First-principles data

LiSr2Pt4Ge3 (P-4m2) by DFT (r2SCAN) -> volume 19.4 Å³/atom